Simulation summary

crystal  space group  theory  r2SCAN gap without the coupling [eV]
monoclinic C<sub>16</sub>H<sub>18</sub>  P2<sub>1</sub>/c  DFT (r2SCAN)  4.36